compound	space group	method	result
cubic YScInGa	F-43m, #216	r2SCAN	average Bader charge of Y 1.41 e; average Bader charge of Sc 1.35 e; average Bader charge of In -1.42 e; average Bader charge of Ga -1.34 e
orthorhombic Li2In	Cmcm, #63	r2SCAN	average Bader charge of Li 0.85 e; average Bader charge of In -1.69 e
rhombohedral BaIrSi2	R-3m, #166	r2SCAN	average Bader charge of Ba 1.18 e; average Bader charge of Ir -1.95 e; average Bader charge of Si 0.39 e
orthorhombic Ag3Ga	Imm2, #44	r2SCAN	average Bader charge of Ag -0.08 e; average Bader charge of Ga 0.24 e